DFT results

With r²SCAN, we obtain for Fe on Ga's site next to S on O's site in β-Ga2O3 (C2/m) a (2+/0) thermodynamic transition level above the valence band edge of 0.69 eV and a (0/−) thermodynamic transition level above the valence band edge of 3.03 eV.
Calculations on a Sn self-interstitial in HfSnO4 (Cmmm) with HSE06 (remark: further charges may be stable) yield a (4+/2+) thermodynamic transition level above the valence band edge of 2.87 eV, a (4+/2+) thermodynamic transition level below the conduction band edge of 1.25 eV, a (2+/0) thermodynamic transition level above the valence band edge of 3.75 eV and a (2+/0) thermodynamic transition level below the conduction band edge of 0.37 eV.